DFT results

Q: What does r2SCAN+rVV10 give for TlMnZrTe₃ (space group Cmcm, orthorhombic)?
A: The Mn spin moment magnitude (with SOC) is 4.07 μ_B, the Zr spin moment magnitude (with SOC) is 0.34 μ_B and the total spin magnetic moment with spin-orbit coupling is 4.00 μB per formula unit.

Q: What does r2SCAN give for LiHfIrSi (space group F-43m, cubic)?
A: The V/N is 15 Å³ per atom.

Q: What does r2SCAN give for Fe₃CuAl₄ (space group P4/mmm, tetragonal)?
A: The mean Bader atomic volume of iron is 18.1 Å³, the mean Bader atomic volume of copper is 17.3 Å³ and the mean Bader atomic volume of aluminum is 6.9 Å³.

Task: estimate the r2SCAN+rVV10 with HSE06 band edges result for a Cu-site vacancy in Cu₂ZnGeTe₄ (space group I-4, tetragonal) (site 2a at 0 0 0, in the growth that favours it most).
Answer: E_f(q = 0, E_F = E_VBM) 0.28 eV and E_f(q = -1, E_F = E_VBM) 0.30 eV

Task: estimate the SOGGA result for Pb₅S₃Te₂(010) surface (space group R-3m, rhombohedral) (4.3 Å film) (remark: doubtful: it includes the strain energy of another functional's geometry).
Answer: surface energy σ 0.3 J/m²

Task: estimate the r2SCAN with HSE06 band edges result for a Nb-site vacancy in CuNb₁₃O₃₃ (space group C2/m, monoclinic) (site 4i at 0.14 0 0.97) (remark: By its imaginary polar vibration the perfect crystal would distort at 0 K, and these numbers are for the undistorted form).
Answer: (-1/0) CTL above the VBM 0.07 eV, (-1/0) CTL below the CBM 1.90 eV, (-5/-4) CTL above the VBM 1.36 eV and (-5/-4) CTL below the CBM 0.61 eV

Q: What does r2SCAN give for MoMnRhGe (space group F-43m, cubic)?
A: The ε′(633 nm) is 18 and the imaginary permittivity ε″ at 633 nm is 28.

Task: estimate the r2SCAN result for Tm₂Ir₃Ga₉ (space group Cmcm, orthorhombic).
Answer: D_calc 11.23 g/cc, energy above the convex hull of competing phases -67 meV/atom and DOS at E_F 0.25 per eV per atom

Q: What does r2SCAN give for Ti4IrZn (space group P4/mmm)?
A: The V_zz(Zn) is -1.71 ×10²¹ V/m², the EFG asymmetry (Zn) is 0.00, the Zn quadrupolar coupling constant C_Q (absolute value) is 5.05 MHz and the highest ν_NQR(Zn) is 1.51 MHz.

Q: What does r2SCAN give for ZrRh4Zn2In (space group P4/mmm)?
A: The ε′(633 nm) is 5.7 and the imaginary permittivity ε″ at 633 nm is 23.

Q: What does r2SCAN with HSE06 band edges give for a Ru/β-Ga₂O₃(001) stack (remark: this method failed its lab check)?
A: The Schottky barrier height for electrons is 0.86 eV and the Schottky barrier height for holes is 3.33 eV.

Task: estimate the r2SCAN result for Ba₂Mg₂Zn₃ (space group C2/m, monoclinic).
Answer: free-carrier plasma energy without interband screening 3.46 eV, minimum unscreened plasma energy over polarizations 3.02 eV, lowest bulk plasmon energy 9.47 eV, plasmonic quality factor −ε_1/ε_2 at 633 nm 0.47, α_s (opaque sample) 34 % and daylight transmission at 10 nm thickness 25 %